DFT results

Formula; Symmetry; Theory; Unit cell volume [Å³]; Number of formula units Z; Volume per atom [Å³]
tetragonal Sr6ZnAl; I4/mmm; r2SCAN meta-GGA; 682.9; 2; 42.68